Simulation summary

r²SCAN+rVV10 run on Sb2AsS2 in C2/m finished: unit cell volume (Z = 4) = 491.2 Å³
r²SCAN+rVV10 run on Cs2PdBr2Cl2 in Cmmm finished: volume of the conventional unit cell = 529.9 Å³, number of atoms in the cell = 14, volume per atom = 37.85 Å³
HSE03+SOC run on Ta2RuCN2 in Pm finished: volume of the conventional unit cell = 67.65 Å³, number of formula units Z = 1, volume per atom = 11.27 Å³
HSE06 run on lithium platinate in C2/m finished: unit-cell volume = 221.0 Å³, number of atoms in the cell = 24
LDA run on YIn3N4 in Cmmm finished: unit cell volume = 205.5 Å³, number of formula units Z = 2
PET-MAD-S 1.6 (machine-learned potential) run on WMo2N3 in P63/mmc finished: volume of the unit cell = 119.9 Å³, number of formula units Z = 2
rev-vdW-DF2 run on MgPb3O4 in I4mm finished: unit cell volume = 311.7 Å³, number of formula units Z = 2, volume per atom = 19.48 Å³
r2SCAN run on Ba3GaO5 in Pnma finished: unit-cell volume = 636.5 Å³, number of atoms in the cell = 36, volume per atom = 17.68 Å³
PET-OMat-S (machine-learned potential) run on In4AlP4Sb in I-4m2 finished: unit cell volume = 538.7 Å³, number of formula units Z = 2
r2SCAN run on ScCu3Zn2 in P63/mmc finished: unit-cell volume = 170.5 Å³, number of formula units Z = 2
PBEsol run on TiNbCo2Pt2Al2 in C222 finished: unit-cell volume = 221.0 Å³, number of atoms in the cell = 16, volume per atom = 13.81 Å³
r²SCAN+rVV10 run on Ba4Sr2Se3Te3 in P-1 finished: unit cell volume (Z = 1) = 450.5 Å³
r2SCAN run on YNiF7 in P21 finished: unit cell volume (18 atoms) = 227.7 Å³
PBE run on RbVCl3 in P63/mmc finished: conventional cell volume = 275.8 Å³, number of atoms in the cell = 10
r2SCAN run on Ag2CdSnSe3S in Pm finished: unit cell volume = 218.2 Å³, number of formula units Z = 1, volume per atom = 27.28 Å³
r2SCAN run on Y2Hf2N3 in C2/m finished: unit-cell volume (Z = 2) = 212.0 Å³, volume per atom = 15.14 Å³
MACE-MPA-0+D3(BJ) (machine-learned potential) run on Ti2N2O in Cmc21 finished: cell volume V = 319.7 Å³, number of atoms in the cell = 20
PBEsol run on Cd2SiGePSbAs2 in P1 finished: unit cell volume = 199.4 Å³, number of formula units Z = 1
r2SCAN run on Sc3ZrRh4SbTe3 in P-43m finished: unit cell volume (Z = 1) = 248.4 Å³
BEEF-vdW run on Ti2CrSi6 in C222 finished: unit cell volume = 239.3 Å³, number of formula units Z = 2
r²SCAN+D4 run on CuAl2-type dimanganese boride finished: volume of the unit cell (Z = 4) = 108.8 Å³, volume per atom = 9.070 Å³
r²SCAN+rVV10 run on Pb2PoSe in Fd-3m finished: unit cell volume (64 atoms) = 2074 Å³
r2SCAN run on LaNi3PtIn6 in Amm2 finished: conventional cell volume = 425.9 Å³, number of atoms in the cell = 22, volume per atom = 19.36 Å³
HSE06 run on La3As2 in C2/m finished: volume of the unit cell = 338.0 Å³, number of atoms in the cell = 10